First-principles data

## perovskite LaTiO2N in No. 74
r2SCAN meta-GGA results
oxygen 2p occupation number per atom: 4.9
band center ε_2p − E_VBM of occupied O states: -3.96 eV
nitrogen 2p occupation number per atom: 4.1
band center ε_2p − E_VBM of occupied N states: -1.53 eV

## orthorhombic AgTaO3 in No. 62
r2SCAN meta-GGA results
silver 4d occupation number per atom: 9.9
band center ε_4d − E_VBM of occupied Ag states: -1.24 eV
tantalum 5d occupation number per atom: 2.3
band center ε_5d − E_VBM of occupied Ta states: -4.58 eV
oxygen 2p occupation number per atom: 5.0
band center ε_2p − E_VBM of occupied O states: -3.13 eV

## rhombohedral Tl2HgSn3Cl8 in No. 160
r2SCAN+rVV10 results
thallium 6s occupation number per atom: 1.9
band center ε_6s − E_VBM of occupied Tl states: -3.97 eV
thallium 6p occupation number per atom: 0.7
mercury 5d occupation number per atom: 10
band center ε_5d − E_VBM of occupied Hg states: -4.35 eV
tin 5s occupation number per atom: 1.9

## NbVCrMn in F-43m
r2SCAN meta-GGA results
manganese 3d occupation number per atom: 5.8
occupied Mn 3d band center relative to the Fermi level: -2.03 eV

## Ba2Au7Al12 in P-6
r2SCAN meta-GGA results
barium 5p occupation number per atom: 5.9
occupied Ba 5p band center relative to the Fermi level: -13.42 eV
gold 5d occupation number per atom: 9.5
occupied Au 5d band center relative to the Fermi level: -5.92 eV
aluminum 3p occupation number per atom: 2.3
occupied Al 3p band center relative to the Fermi level: -3.85 eV

## orthorhombic CsHgZnF6 in No. 74
r2SCAN meta-GGA results
cesium 5p occupation number per atom: 6.0
occupied Cs 5p band center relative to the Fermi level: -5.62 eV
mercury 5d occupation number per atom: 9.7
occupied Hg 5d band center relative to the Fermi level: -4.67 eV
zinc 3d occupation number per atom: 9.8
occupied Zn 3d band center relative to the Fermi level: -3.81 eV

## trigonal AcAuAsH in No. 156
r2SCAN meta-GGA results
actinium 6d occupation number per atom: 2.1
actinium 5f occupation number per atom: 0.5
band center ε_5f − E_VBM of occupied Ac states: -3.33 eV
gold 5d occupation number per atom: 9.6
band center ε_5d − E_VBM of occupied Au states: -5.08 eV
arsenic 4s occupation number per atom: 1.6

## monoclinic NbTe3O9 in No. 9
r2SCAN meta-GGA results
niobium 4d occupation number per atom: 2.5
band center ε_4d − E_VBM of occupied Nb states: -4.52 eV
tellurium 5s occupation number per atom: 1.3
band center ε_5s − E_VBM of occupied Te states: -8.82 eV
tellurium 5p occupation number per atom: 1.8
band center ε_5p − E_VBM of occupied Te states: -5.22 eV

## orthorhombic Sc2Zn5In in No. 63
r2SCAN meta-GGA results
indium 5p occupation number per atom: 3.2
occupied In 5p band center relative to the Fermi level: -2.36 eV

## tetragonal La2TiIr3Si4 in No. 115
r2SCAN meta-GGA results
iridium 5d occupation number per atom: 8.1
occupied Ir 5d band center relative to the Fermi level: -3.09 eV
silicon 3p occupation number per atom: 2.8
occupied Si 3p band center relative to the Fermi level: -3.50 eV

## monoclinic La4Ir2Pd in No. 12
r2SCAN meta-GGA results
lanthanum 5d occupation number per atom: 2.1
occupied La 5d band center relative to the Fermi level: -2.31 eV
lanthanum 4f occupation number per atom: 0.2
occupied La 4f band center relative to the Fermi level: -2.39 eV
iridium 5d occupation number per atom: 8.0
occupied Ir 5d band center relative to the Fermi level: -2.73 eV

## orthorhombic NbW3Te6Se2 in No. 25
r2SCAN+rVV10 results
tellurium 5p occupation number per atom: 4.1
occupied Te 5p band center relative to the Fermi level: -2.96 eV
selenium 4p occupation number per atom: 4.3
occupied Se 4p band center relative to the Fermi level: -3.40 eV

## tetragonal MoFe2Ni in No. 119
r2SCAN meta-GGA results
molybdenum 4d occupation number per atom: 5.4
occupied Mo 4d band center relative to the Fermi level: -3.26 eV
iron 3d occupation number per atom: 6.7
occupied Fe 3d band center relative to the Fermi level: -2.77 eV
nickel 3d occupation number per atom: 8.8
occupied Ni 3d band center relative to the Fermi level: -2.43 eV

## trigonal Mn8Ga4CN3 in No. 164
r2SCAN meta-GGA results
manganese 3d occupation number per atom: 5.5
occupied Mn 3d band center relative to the Fermi level: -3.15 eV
gallium 4s occupation number per atom: 1.2
occupied Ga 4s band center relative to the Fermi level: -6.89 eV
gallium 4p occupation number per atom: 2.4
occupied Ga 4p band center relative to the Fermi level: -3.96 eV

## monoclinic C13H19N3O5 in No. 4
r2SCAN+rVV10 results
nitrogen 2p occupation number per atom: 3.6
band center ε_2p − E_VBM of occupied N states: -6.99 eV

## triclinic Ca3Ga3N5 in No. 2
r2SCAN meta-GGA results
gallium 4s occupation number per atom: 0.8
band center ε_4s − E_VBM of occupied Ga states: -7.73 eV
gallium 4p occupation number per atom: 1.1
band center ε_4p − E_VBM of occupied Ga states: -3.30 eV
nitrogen 2p occupation number per atom: 4.5
band center ε_2p − E_VBM of occupied N states: -1.94 eV

## orthorhombic MgGa4S7 in No. 31
r2SCAN meta-GGA results
gallium 4s occupation number per atom: 1.0
band center ε_4s − E_VBM of occupied Ga states: -7.28 eV
gallium 4p occupation number per atom: 1.7
sulfur 3p occupation number per atom: 4.7
band center ε_3p − E_VBM of occupied S states: -2.08 eV